Calculated properties

LiVBr4 (space group P2/m) (spins 120° spiral) was studied in rVV10 (remark: doubtful), where its ΔE vs. the state converged from a ferromagnetic initial guess equals 25.64 meV per V atom.